{"formula": "cubic BaMoO3", "xc": "PBEsol", "volume of the conventional unit cell (5 atoms) [Å³]": 64.45}